{"compound": "TlNaNiF4", "space_group": "I4mm", "method": "PBE+U", "remark": "another spin order may be lower", "total magnetic moment [μB/formula unit]": 2.00}
{"compound": "Sr2CrVO6", "space_group": "P4/mmm", "method": "DFT (PBEsol)", "remark": "not the ground state", "magnetic moment per formula unit [μB]": 1.81}